First-principles data

1. Sr5CaTe6 (C2/m, #12): r2SCAN+rVV10 square root of the a-axis mean-square displacement of Sr at 298 K 0.109 Å, root-mean-square displacement of strontium atoms along b at 298 K 0.109 Å, u_rms of Sr along c at 298 K 0.109 Å, square root of the a-axis mean-square displacement of Ca at 298 K 0.116 Å, root-mean-square displacement of calcium atoms along b at 298 K 0.116 Å, u_rms of Ca along c at 298 K 0.117 Å
2. Sr2GeTe4 (Ama2, #40): TPSSh calculated maximum bandgap in the neighbourhood of the Fermi energy 1.272 eV, calculated highest occupied to lowest unoccupied eigenvalue gap 1.272 eV